When Tl4Au4Se2TeS (Imm2, no. 44) is calculated with r2SCAN+SOC, the ΔE_f is -0.22 eV/atom.